Ba₄NiO₆ [R-3c]
functional: r2SCAN+U
G-modulus: 40.1 GPa
Young's modulus: 103 GPa
ν: 0.29
density: 6.30 g/cm³
K: 80.8 GPa
Ranganathan–Ostoja-Starzewski anisotropy index: 0.31